tetragonal ordered Cs$_{0.5}$Rb$_{0.5}$TlBr$_{4}$ (space group #82) by r²SCAN+rVV10 => 6p-projected electron count per Tl site in the occupied bands 1.4, 4p-projected electron count per Br site in the occupied bands 5.4, barycentre of the filled part of the Br 4p band referenced to the valence band edge E$_{v}$ -0.94 eV
trigonal La$_{6}$Al$_{2}$GeS$_{14}$ (space group #143) by r²SCAN => one-dimensional rms displacement of La atoms at 0 K 0.037 Å, one-dimensional rms displacement of Al atoms at 0 K 0.053 Å, one-dimensional rms displacement of Ge atoms at 0 K 0.041 Å, one-dimensional rms displacement of S atoms at 0 K 0.053 Å
hexagonal TiAuZn (space group #187) by r²SCAN => distance between the nearest gold and zinc atoms 2.53 Å, first-neighbor distance r(Ti–Ti) 2.90 Å
rhombohedral AuRhO$_{2}$ (space group #166), sheared by +5.4% between the [1$\bar{1}$00] and [0001] axes by HSE06+BSE => optical absorption threshold at 10 per micron 2.297 eV
monoclinic PdV$_{2}$O$_{6}$ (space group #15), free carriers (electrons) by r²SCAN + spin-orbit coupling (remark: The undoped crystal's own electrons and holes change the coefficient by 10 μV/K or more up to 10¹⁸ per cm³ at 600 K and up to 10¹⁹ at 900 K, and the second set's often at heavier doping and lower temperature too. Those values, of which some even have their sign reversed, hang on the gap, and on giving electrons and holes the same relaxation time. r2SCAN usually makes a gap too narrow. HSE06 gives these bands a gap of 1.99 eV) => thermoelectric power at 600 K and a carrier density of 1e+18 cm⁻³ -623 uV/K, thermoelectric power at 600 K and a carrier density of 1e+19 cm⁻³ -520 uV/K, thermoelectric power at 600 K and a carrier density of 1e+20 cm⁻³ -326 uV/K, thermoelectric power at 600 K and a carrier density of 1e+21 cm⁻³ -145 uV/K
rhombohedral Sr$_{3}$(BO$_{3}$)$_{2}$ (space group #167), temperature: 300 K by r²SCAN => a-axis lattice thermal conductivity of a single 100 nm grain 1.3 W/(m K), b-axis κ$_{ph}$ within one 100 nm crystallite 1.3 W/(m K), lattice thermal conductivity κ$_{L}$ of an individual 100 nm crystallite along the c axis 1.2 W/(m K)
tetragonal CaTi$_{2}$Bi$_{2}$O (space group #123) by r²SCAN => cell volume per atom 22 Å³/atom
monoclinic ZnBeS$_{2}$ (space group #8) by r²SCAN => C11 157 GPa, C12 45.1 GPa, C13 58.8 GPa, C22 150 GPa, C23 55.9 GPa, C33 151 GPa